Computed values

bismuth germanate (I4/mmm, No. 139), uniaxial strain ∥ [110]: +4.5%
functional: r²SCAN+D3(BJ)
calculated smallest direct gap: 2.208 eV
measured: unstrained Bi4Ge3O12 (eulytite, I-43d): band gap 4.1 eV (298 K, approximate value)